Rb3NaTiO4 (P21/c), (10-1) surface, ending in Na over Rb, from the bulk band edges by HSE => surface ionization potential 4.7 eV
Pb2PdBr6 (P21/c), at 300 K by r²SCAN+rVV10 => κph 0.41 W/mK, isotope-pure lattice thermal conductivity (LTC) 0.41 W/mK, lattice thermal conductivity κL for 100 nm grains 0.36 W/mK, lattice contribution to the thermal diffusivity 0.30 mm²/s, CV/V 1.39 MJ/(m³ K), heat-capacity-weighted anharmonic phonon linewidth as a percentage of frequency 7.1
NbCr2P (Cmcm, orthorhombic) by r²SCAN => logarithmic volume derivative of the magnetic moment 2.24, bulk modulus under hydrostatic loading 149 GPa
ScAl3C3 (P63/mmc, hexagonal), Va_Sc, in the growth that favours it most by r²SCAN with HSE06 band edges => formation energy E_f of the defect with charge 0 for a Fermi level at the top of the valence band 4.03 eV, formation energy E_f of the defect with charge -1 for a Fermi level at the top of the valence band 4.03 eV, formation energy E_f of the defect with charge -2 for a Fermi level at the top of the valence band 4.04 eV, formation energy E_f of the defect with charge -3 for a Fermi level at the top of the valence band 4.05 eV